Calculated properties

Task: estimate the DFT (PBEsol) result for NiCu in Amm2.
Answer: magnetic moment 0.20 μB/formula unit